DFT results

According to r²SCAN, Ta₂RuSi₂ (P4/mbm, tetragonal) has an E_above_hull of 72 meV/atom, a cohesive energy of 6.91 eV/atom, a density of states at the Fermi level of 0.15 per eV per atom, an unrenormalised electronic heat capacity coefficient of 1.75 mJ/(mol K²), a density ρ of 11.54 g/cm³ and a DFT+SOC formation energy of -0.604 eV/atom.
According to r²SCAN, Ni2PtAl3 (P4/mmm) has an E_above_hull of 48 meV/atom, a cohesive energy of 5.07 eV/atom, a density of states at the Fermi level of 0.36 per eV per atom, an unrenormalised electronic heat capacity coefficient of 5.04 mJ/(mol K²), a density ρ of 8.62 g/cm³ and a DFT+SOC formation energy of -0.761 eV/atom.
According to r²SCAN, Fe₅Ni₆Ga (Immm, orthorhombic) has an E_above_hull of 16 meV/atom, a cohesive energy of 4.65 eV/atom, a density of states at the Fermi level of 0.56 per eV per atom, an unrenormalised electronic heat capacity coefficient of 15.7 mJ/(mol K²) and a density ρ of 8.56 g/cm³.
According to r²SCAN, C14 TiCr₂ (P6₃/mmc, hexagonal) has an E_above_hull of 103 meV/atom, a cohesive energy of 3.78 eV/atom, a density of states at the Fermi level of 0.53 per eV per atom, an unrenormalised electronic heat capacity coefficient of 3.78 mJ/(mol K²) and a density ρ of 6.35 g/cm³.
According to r²SCAN, SrPd₅As₃ (Cmcm, orthorhombic) has an E_above_hull of 14 meV/atom, a cohesive energy of 4.07 eV/atom, a density of states at the Fermi level of 0.38 per eV per atom, an unrenormalised electronic heat capacity coefficient of 7.92 mJ/(mol K²) and a density ρ of 8.41 g/cm³.
At the r²SCAN level, Ba₂Pt₆SnGe (C2/m, monoclinic) shows an E_above_hull of 24 meV/atom, a cohesive energy of 5.27 eV/atom, a density of states at the Fermi level of 0.27 per eV per atom, an unrenormalised electronic heat capacity coefficient of 6.4 mJ/(mol K²), a density ρ of 11.83 g/cm³ and a DFT+SOC formation energy of -0.696 eV/atom.
According to r²SCAN, Hf2Ni3PdAl2 (P3m1) has an E_above_hull of 17 meV/atom, a cohesive energy of 5.43 eV/atom, a density of states at the Fermi level of 0.61 per eV per atom, an unrenormalised electronic heat capacity coefficient of 11.44 mJ/(mol K²), a density ρ of 9.67 g/cm³ and a DFT+SOC formation energy of -0.687 eV/atom.
According to r²SCAN, CaCuAlGe₂ (I-4m2, tetragonal) has an E_above_hull of 68 meV/atom, a cohesive energy of 3.85 eV/atom, a density of states at the Fermi level of 0.35 per eV per atom, an unrenormalised electronic heat capacity coefficient of 4.20 mJ/(mol K²) and a density ρ of 4.96 g/cm³.
According to r²SCAN, La₁₂YMg₃ (P4/mmm, tetragonal) has an E_above_hull of 33 meV/atom, a cohesive energy of 3.55 eV/atom, a density of states at the Fermi level of 1.01 per eV per atom, an unrenormalised electronic heat capacity coefficient of 37.9 mJ/(mol K²) and a density ρ of 5.42 g/cm³.
According to r²SCAN, Ti₂CrCoRh₂Al₂ (P-4m2, tetragonal) has an E_above_hull of 10 meV/atom, a cohesive energy of 5.20 eV/atom, a density of states at the Fermi level of 0.20 per eV per atom, an unrenormalised electronic heat capacity coefficient of 3.68 mJ/(mol K²) and a density ρ of 7.05 g/cm³.
According to r²SCAN, Ti₂CoGa₂ (I4₁/amd, tetragonal) has an E_above_hull of 65 meV/atom, a cohesive energy of 4.41 eV/atom, a density of states at the Fermi level of 0.48 per eV per atom, an unrenormalised electronic heat capacity coefficient of 5.70 mJ/(mol K²) and a density ρ of 6.48 g/cm³.
According to r²SCAN, KNa₃Rh₂O₆ (C2/m, monoclinic) has an E_above_hull of 26 meV/atom, a cohesive energy of 4.02 eV/atom, a density of states at the Fermi level of 0.06 per eV per atom, an unrenormalised electronic heat capacity coefficient of 1.8 mJ/(mol K²) and a density ρ of 4.78 g/cm³.
According to r²SCAN, ScNi₆Ga₆ (Immm, orthorhombic) has an E_above_hull of 6 meV/atom, a cohesive energy of 4.24 eV/atom, a density of states at the Fermi level of 0.54 per eV per atom, an unrenormalised electronic heat capacity coefficient of 16.6 mJ/(mol K²) and a density ρ of 7.99 g/cm³.
According to r²SCAN, ZrRuZn11 (C2/m) has an E_above_hull of 75 meV/atom, a cohesive energy of 2.32 eV/atom, a density of states at the Fermi level of 0.38 per eV per atom, an unrenormalised electronic heat capacity coefficient of 11.4 mJ/(mol K²) and a density ρ of 7.92 g/cm³.
At the r2SCAN+rVV10 level, Ba3LaY2Te6 (C2/m) shows an E_above_hull of 30 meV/atom, a cohesive energy of 4.74 eV/atom, a density of states at the Fermi level of 0.48 per eV per atom, an unrenormalised electronic heat capacity coefficient of 13.7 mJ/(mol K²), a density ρ of 5.79 g/cm³ and a DFT+SOC formation energy of -1.852 eV/atom.
According to r²SCAN, Ti₃TaNb (C2/m, monoclinic) has an E_above_hull of 70 meV/atom, a cohesive energy of 5.62 eV/atom, a density of states at the Fermi level of 1.20 per eV per atom, an unrenormalised electronic heat capacity coefficient of 14.10 mJ/(mol K²), a density ρ of 7.87 g/cm³ and a DFT+SOC formation energy of 0.065 eV/atom.
According to r²SCAN, Y₃PdIn₃Ge₂ (P-62m, hexagonal) has an E_above_hull of 6 meV/atom, a cohesive energy of 4.29 eV/atom, a density of states at the Fermi level of 0.43 per eV per atom, an unrenormalised electronic heat capacity coefficient of 9.18 mJ/(mol K²) and a density ρ of 7.16 g/cm³.
At the r²SCAN level, NiAu₂Sn₂ (I4₁/amd, tetragonal) shows an E_above_hull of 108 meV/atom, a cohesive energy of 3.65 eV/atom, a density of states at the Fermi level of 0.42 per eV per atom, an unrenormalised electronic heat capacity coefficient of 4.95 mJ/(mol K²), a density ρ of 11.91 g/cm³ and a DFT+SOC formation energy of -0.050 eV/atom.
According to r2SCAN+rVV10, SnGe₂Te₄ (C2/m, monoclinic) has an E_above_hull of 65 meV/atom, a cohesive energy of 3.16 eV/atom, a density of states at the Fermi level of 0.37 per eV per atom, an unrenormalised electronic heat capacity coefficient of 6.16 mJ/(mol K²), a density ρ of 6.19 g/cm³ and a DFT+SOC formation energy of -0.067 eV/atom.
According to r2SCAN+U, Sr2Co2O5 (Pm) has an E_above_hull of 25 meV/atom, a density of states at the Fermi level of 0.07 per eV per atom, an unrenormalised electronic heat capacity coefficient of 1.44 mJ/(mol K²) and a density ρ of 5.20 g/cm³.
According to r²SCAN, MgZr2Pd2 (P42/mnm) has an E_above_hull of 0.0 meV/atom, a cohesive energy of 4.85 eV/atom, a density of states at the Fermi level of 0.64 per eV per atom, an unrenormalised electronic heat capacity coefficient of 7.55 mJ/(mol K²) and a density ρ of 7.22 g/cm³.
At the r²SCAN level, CoNiZnSn (F-43m, cubic) shows an E_above_hull of 98 meV/atom, a cohesive energy of 3.58 eV/atom, a density of states at the Fermi level of 0.26 per eV per atom, an unrenormalised electronic heat capacity coefficient of 2.44 mJ/(mol K²), a density ρ of 9.25 g/cm³ and a DFT+SOC formation energy of -0.048 eV/atom.
At the r2SCAN+U level, PbFeO3 (R-3) shows an E_above_hull of 144 meV/atom, a density of states at the Fermi level of 0.17 per eV per atom, an unrenormalised electronic heat capacity coefficient of 2.05 mJ/(mol K²), a density ρ of 7.98 g/cm³ and a DFT+SOC formation energy of -1.249 eV/atom.
At the r²SCAN level, Mn₂FeZn (Pmm2, orthorhombic) shows an E_above_hull of 69 meV/atom, a cohesive energy of 3.15 eV/atom, a density of states at the Fermi level of 0.48 per eV per atom, an unrenormalised electronic heat capacity coefficient of 4.48 mJ/(mol K²) and a density ρ of 7.20 g/cm³.
According to r2SCAN+U+rVV10, FeBrF₃ (P2₁, monoclinic) has an E_above_hull of 180 meV/atom, a density of states at the Fermi level of 0.15 per eV per atom, an unrenormalised electronic heat capacity coefficient of 1.75 mJ/(mol K²) and a density ρ of 3.85 g/cm³.
According to r²SCAN, CrRu₂Ir (P4/mmm, tetragonal) has an E_above_hull of 87 meV/atom, a cohesive energy of 5.84 eV/atom, a density of states at the Fermi level of 1.18 per eV per atom, an unrenormalised electronic heat capacity coefficient of 11.16 mJ/(mol K²), a density ρ of 13.57 g/cm³ and a DFT+SOC formation energy of -0.041 eV/atom.
According to r²SCAN, GdYbAg₂ (Fm-3m, cubic) has an E_above_hull of 0.0 meV/atom, a cohesive energy of 3.25 eV/atom, a density of states at the Fermi level of 0.98 per eV per atom, an unrenormalised electronic heat capacity coefficient of 9.20 mJ/(mol K²), a density ρ of 9.45 g/cm³ and a DFT+SOC formation energy of -0.313 eV/atom.
At the r²SCAN level, Y₃MnAl₃Si₂ (P-62m, hexagonal) shows an E_above_hull of 0.0 meV/atom, a cohesive energy of 4.64 eV/atom, a density of states at the Fermi level of 0.39 per eV per atom, an unrenormalised electronic heat capacity coefficient of 8.28 mJ/(mol K²) and a density ρ of 4.35 g/cm³.
At the r²SCAN level, α-elemental tin (Sn) (Fd-3m, cubic) shows an E_above_hull of 0.0 meV/atom, a cohesive energy of 3.26 eV/atom, a density of states at the Fermi level of 0.015 per eV per atom, an unrenormalised electronic heat capacity coefficient of 0.03 mJ/(mol K²) and a density ρ of 5.57 g/cm³. In the lab, it shows a cohesive energy of 3.12 eV per atom (α) and a density of 5.75 g/cm³ (gray tin). In the lab, Sn (phase not stated) shows a Sommerfeld coefficient of 1.78 mJ/(mol K²) (extrapolated to 0 K).
At the r²SCAN level, Ca6Ag5In (Cmmm) shows an E_above_hull of 31 meV/atom, a cohesive energy of 2.76 eV/atom, a density of states at the Fermi level of 0.68 per eV per atom, an unrenormalised electronic heat capacity coefficient of 19.1 mJ/(mol K²) and a density ρ of 4.83 g/cm³.
According to r²SCAN, LaCoSi₃ (Cmmm, orthorhombic) has an E_above_hull of 102 meV/atom, a cohesive energy of 5.05 eV/atom, a density of states at the Fermi level of 0.45 per eV per atom, an unrenormalised electronic heat capacity coefficient of 5.25 mJ/(mol K²) and a density ρ of 5.23 g/cm³.
According to r²SCAN, TaNiB (Cmcm, orthorhombic) has an E_above_hull of 31 meV/atom, a cohesive energy of 6.91 eV/atom, a density of states at the Fermi level of 0.33 per eV per atom, an unrenormalised electronic heat capacity coefficient of 2.37 mJ/(mol K²), a density ρ of 12.63 g/cm³ and a DFT+SOC formation energy of -0.641 eV/atom.